Simulation summary

Crystal & Space group & System & Functional & Result \\
\hline
Ni8Pd & I4/mmm & (110) surface, ending in Ni2Pd over 3 Ni and, on the other side, ending in 3 Ni over 3 Ni & DFT-r2SCAN & mean surface energy 2.26 J/m²; mean tensile surface stress averaged over directions 2.3 N/m \\
La3Pd5Si (lanthanum palladium silicide) & Imma, no. 74 & (101) surface plane, top layer La, then La2Pd2 and, on the other side, top layer Pd, then La & DFT-r2SCAN & mean surface energy 1.02 J/m²; mean tensile surface stress averaged over directions 1.0 N/m \\
Sc3O (scandium oxide) & P6_3/mcm, no. 193 & (0001) surface plane, top layer O, then 3 Sc and, on the other side, top layer 3 Sc, then O & DFT-r2SCAN & mean surface energy 1.56 J/m²; mean tensile surface stress averaged over directions 0.2 N/m \\
indium(III) telluride & Cc, no. 9 & (110) surface plane, top layer half a layer of In, then Te and, on the other side, top layer half a layer of In, then Te, Te, In and In & r2SCAN+rVV10 & mean surface energy 0.41 J/m²; mean tensile surface stress averaged over directions 0.1 N/m \\
Ba2PtCu & R3m & (0001) surface, ending in Ba over PtCu & r2SCAN+rVV10 & mean surface energy 0.26 J/m²; cleavage energy 33.0 meV/Å²; mean tensile surface stress averaged over directions -0.2 N/m \\
BaSr2Y6O12 (barium strontium yttrium oxide) & P-6, no. 174 & (11-20) surface plane, top layer half a layer of BaSr2, then 2 O and O & DFT-r2SCAN & mean surface energy 1.04 J/m²; filled surface states above valence top 0.24 eV; empty surface states below conduction bottom 0.65 eV; mean tensile surface stress averaged over directions 0.9 N/m \\
Ti5NbBi2 & P-4m2 & (100) surface, ending in half a plane of Ti over TiNbBi and, on the other side, ending in half a plane of Ti over Ti2Bi & DFT-r2SCAN & mean surface energy 1.50 J/m²; mean tensile surface stress averaged over directions 1.6 N/m \\
Pt5P2 & C2/c & (110) surface, ending in Pt over Pt and P and, on the other side, ending in P over Pt & DFT-r2SCAN & mean surface energy 1.46 J/m²; mean tensile surface stress averaged over directions 1.8 N/m \\
Sc4InN3 & P63/mmc & (0001) surface, ending in In over Sc and, on the other side, ending in Sc over N & DFT-r2SCAN & mean surface energy 1.73 J/m²; mean tensile surface stress averaged over directions 2.0 N/m \\
YNiGa4 & Cmcm & (010) surface, ending in 2 Ga over Ga and, on the other side, ending in Ga over Y & DFT-r2SCAN & mean surface energy 1.21 J/m²; mean tensile surface stress averaged over directions 1.1 N/m \\
intermetallic Tb2FeGa8 & P4/mmm, no. 123 & (001) surface plane, top layer TbGa, then 2 Ga and TbGa and, on the other side, top layer 2 Ga, then Fe & DFT-r2SCAN & mean surface energy 1.12 J/m²; mean tensile surface stress averaged over directions 1.6 N/m \\
MgTi3Zn4 & Pmmm & (001) surface, ending in MgZn over TiZn and, on the other side, ending in TiZn over TiZn and TiZn & DFT-r2SCAN & mean surface energy 1.38 J/m²; mean tensile surface stress averaged over directions 0.8 N/m \\
La2Pd4P3 (lanthanum palladium phosphide) & I-4m2, no. 119 & (101) surface plane, top layer La, then Pd, La and P and, on the other side, top layer Pd, then P, Pd, P, Pd and P & DFT-r2SCAN & mean surface energy 1.37 J/m²; mean tensile surface stress averaged over directions 1.3 N/m \\
Nb5Ge (niobium germanide) & Cmmm, no. 65 & (001) surface plane, top layer Nb2Ge, then 3 Nb and, on the other side, top layer 3 Nb, then Nb2Ge & DFT-r2SCAN & mean surface energy 2.39 J/m²; mean tensile surface stress averaged over directions 3.3 N/m \\
intermetallic MnFe14Ga & Cmmm, no. 65 & (010) surface plane, top layer 8 Fe, then MnFe6Ga and, on the other side, top layer MnFe6Ga, then 8 Fe & DFT-r2SCAN & mean surface energy 2.29 J/m²; mean tensile surface stress averaged over directions 1.2 N/m \\